Computed values

Within r²SCAN, orthorhombic GeLuRu (Pnma) is found to have a ħω_p of 3.26 eV, a Fermi velocity v_F (rms) of 3.02 ×10⁵ m/s, a ρ_0λ product of 15.0 ×10⁻¹⁶ Ω m², a smallest principal plasma frequency of 2.27 eV, an ω_p,max of 4.13 eV and a product of resistivity and electron mean free path along the most favourable axis of 10.1 ×10⁻¹⁶ Ω m². Within HSE06 with spin–orbit coupling, Zn0.3125Cd0.6875S0.625Te0.375/GaSb on GaSb(110) is found to have a calculated band gap of GaSb of 0.593 eV.